crystal, space group, theory, energy above hull (E_hull) [meV/atom], mass per unit volume [g/cc]
Cl2 Fe1 H2, "Cccm, no. 66", r2SCAN+U+rVV10, 59, 2.26